Simulation summary

1. BaNbO3(100) covered by Cu3Au(100): r²SCAN+rVV10 work of separation per unit area 1.66 J/m^2, closest atomic contact across the interface 2.17 Å, contact potential difference (CPD) 2.06 eV